Computed values

- Cu2ZnHfS4 (space group I-42m): DFT-r2SCAN hole mass (in the ab plane) 2.6 m_e, hole mass (along c) 5.9 m_e
- BaPuO4 (space group Pbcm): DFT-r2SCAN magnetic moment 0.33 μB/atom
- (11$\bar{2}$0)-oriented ordered In$_{0.25}$Al$_{0.75}$N surface (space group R3m, rhombohedral), t$_{film}$ = 8.0 Å: MVS surface ionization energy 5.39 eV
- strontium copper oxychloride (space group I4/mmm, tetragonal): DFT-r2SCAN rms displacement at 298 K (Sr, c) 0.096 Å, rms displacement at 298 K (Sr, perpendicular to c) 0.080 Å, rms displacement at 298 K (Cu, c) 0.092 Å, rms displacement at 298 K (Cu, perpendicular to c) 0.064 Å, rms displacement at 298 K (O, c) 0.108 Å, rms displacement at 298 K (O, perpendicular to c) 0.078 Å
- PbVI$_{4}$ (space group C2/m, monoclinic): r2SCAN with spin–orbit coupling magnetic anisotropy energy 0.024 meV per magnetic atom, spin magnetisation 0.15 T
- a-Ge$_{46}$Se$_{38}$Sb$_{16}$: r2SCAN with HSE06's shift (remark: a learned potential made the glass) refractive index at 1550 nm 4.104
- MoPdPt (space group Pnma, orthorhombic): DFT-r2SCAN plasma frequency 5.22 eV, rms Fermi velocity 4.85 ×10⁵ m/s, resistivity times mean free path 9.51 ×10⁻¹⁶ Ω m², lowest plasma frequency 3.66 eV, highest plasma frequency 6.58 eV, resistivity times mean free path along best axis 6.49 ×10⁻¹⁶ Ω m²
- MgRh$_{2}$Ga$_{2}$ (space group P4/mbm, tetragonal): DFT-r2SCAN resistivity times mean free path along worst axis 15.6 ×10⁻¹⁶ Ω m²
- amorphous P0.7Hf0.3O2.35 on GaN: r2SCAN with hybrid band edges (remark: a learned potential made the glass) hole barrier 1.81 eV
- ordered GaSb$_{0.75}$As$_{0.25}$ (space group P$\bar{4}$3m, cubic), substitutional Si on the Ga site, in the growth regime where the defect forms most readily: r2SCAN+rVV10 with HSE06 band edges (remark: further charges may be stable) formation energy with Fermi level in mid gap 0.56 eV
- Cu$_{6}$AmO$_{8}$Cl (space group Fm$\bar{3}$m, cubic): r2SCAN+U electrons per atom (filled shells, Cl 3p) 5.7, band centre from the Fermi level (filled shells, Cl 3p) -1.98 eV, electrons per atom (filled shells, O 2p) 5.0, band centre from the Fermi level (filled shells, O 2p) -3.74 eV
- ordered Hf$_{0.5}$Zr$_{0.5}$O$_{2}$ (space group P$\bar{1}$, triclinic), substitutional F on the O site, site multiplicity 2, Wyckoff letter i, coordinates 0.43, 0.17, 0.34: r2SCAN with HSE06 band edges (remark: further charges may be stable) emission width at 300 K (hole capture at charge 0) 0.56 eV
- Cs4Ag2PAs (space group Amm2), -1.6% biaxial strain in the (100) plane: revPBE0 calculated smallest direct gap 2.382 eV
- Sr$_{4}$CoP$_{3}$ (space group P2$_{1}$/m, monoclinic): DFT-r2SCAN largest atomic moment 1.71 μB, magnetisation 0.00 T, lead of parallel spins over the best other order -6.9 meV per magnetic atom
- Cs$_{4}$Ag$_{3}$CuF$_{12}$ (space group Im$\bar{3}$m, cubic): r2SCAN+U states at the Fermi level 0.13 per eV per atom
- TlCaBr3 (space group Cmcm): r2SCAN+rVV10 mean Bader basin volume (Tl) 30.8 Å³, mean Bader basin volume (Ca) 13.6 Å³, mean Bader basin volume (Br) 38.1 Å³
- ordered In$_{0.5}$Al$_{0.5}$As (space group R3m, rhombohedral), H interstitial, in the growth regime where the defect forms most readily: r2SCAN+rVV10 with HSE06 band edges formation energy with Fermi level in mid gap 1.81 eV
- CaAu4Al8Si (space group P4mm): DFT-r2SCAN states at Fermi level with spin-orbit coupling 0.26 per eV per atom
- ZrTl$_{3}$Cd$_{3}$ (space group R3m, rhombohedral), 2/2 superlattice: DFT-PBEsol density of states within about 0.4 eV of the Fermi level 0.418 states/eV per atom
- BaRh$_{3}$Ga$_{2}$ (space group P6/mmm, hexagonal): DFT-r2SCAN ratio of the second-greatest to the greatest of the three principal plasma energies 0.48, share of sunlight that a flat surface absorbs 39 %, transmittance of daylight through a film 10 nm thick 36 %, plasmonic quality −ε1/ε2 at 633 nm 0.32, reflectance at 633 nm 52 %, contrast of the reflectance between polarisations at 633 nm 39 points
- Mg$_{2}$MnTiN$_{4}$ (space group P2/m, monoclinic): DFT-r2SCAN elastic constant (C11) 467 GPa, elastic constant (C12) 96.0 GPa, elastic constant (C13) 88.3 GPa, elastic constant (C22) 491 GPa, elastic constant (C23) 82.2 GPa, elastic constant (C33) 450 GPa
- Ag2MgSiS4 (space group I-4), Dy on Ag's site, site 2c at 0 0.5 0.25, in the growth that favours it most: r2SCAN with HSE06 band edges (remark: further charges may be stable) formation energy with Fermi level at valence band top (charge +2) -0.06 eV, formation energy with Fermi level at valence band top (charge +1) 1.89 eV, formation energy with Fermi level at valence band top (charge 0) 4.43 eV
- amorphous Hf30Zr30Ta28La12 oxide: r2SCAN with HSE06's shift (remark: a learned potential made the glass) calculated Tauc gap 5.03 eV, refractive index at 633 nm 2.095
- a-ZnO-In$_{2}$O$_{3}$-SiO$_{2}$ (molar ratio 61.4:20.5:18.1): DFT-r2SCAN (remark: a learned potential made the glass) static dielectric constant 12.150